DFT results

[r²SCAN] tetragonal UPd2Ge2 (space group I4/mmm): states at Fermi level with spin-orbit coupling = 0.73 per eV per atom
[r²SCAN] Ca2NiPt4Ga3 (space group P-4m2): states at Fermi level with spin-orbit coupling = 0.49 per eV per atom
[r²SCAN] tetragonal Ta2VGa2 (space group P4/mbm): states at Fermi level with spin-orbit coupling = 0.39 per eV per atom
[r²SCAN] orthorhombic HfFeSi (space group Pnma): states at Fermi level with spin-orbit coupling = 0.21 per eV per atom, cohesive energy with spin-orbit coupling = 5.78 eV/atom
[r²SCAN] tetragonal Ba3Ir2O7 (space group I4/mmm): states at Fermi level with spin-orbit coupling = 0.45 per eV per atom
[r²SCAN] tetragonal HfZrMo (space group I4mm): states at Fermi level with spin-orbit coupling = 1.12 per eV per atom
[r²SCAN] Sc4SbN3 (space group P63/mmc): states at Fermi level with spin-orbit coupling = 0.34 per eV per atom
[r2SCAN+rVV10] tetragonal CsTlPbBi2 (space group I-4m2): states at Fermi level with spin-orbit coupling = 0.32 per eV per atom
[r²SCAN] orthorhombic TaNb3C4 (space group Cmmm): states at Fermi level with spin-orbit coupling = 0.33 per eV per atom, cohesive energy with spin-orbit coupling = 7.78 eV/atom
[r²SCAN] Fe2Pd9Au (space group P4/mmm): states at Fermi level with spin-orbit coupling = 0.66 per eV per atom
[r²SCAN] tetragonal CrIr8 (space group I4/mmm): states at Fermi level with spin-orbit coupling = 0.81 per eV per atom, cohesive energy with spin-orbit coupling = 6.16 eV/atom
[r²SCAN] cubic TaNbCrFe (space group F-43m): states at Fermi level with spin-orbit coupling = 0.39 per eV per atom, cohesive energy with spin-orbit coupling = 5.43 eV/atom